Compound	Symmetry	Theory	Remark	Sc2RuPd–Sc2FePd mixing energy (P4/mmm endmembers as reference) [meV atom⁻¹]
Sc8Fe3RuPd4	I4/mmm	TM	doubtful: it includes the strain energy of another functional's geometry	3.356